Computed values

With r2SCAN meta-GGA, we obtain for VTiNbN$_3$ in I4mm an atomic volume of 9.7 Å³ per atom.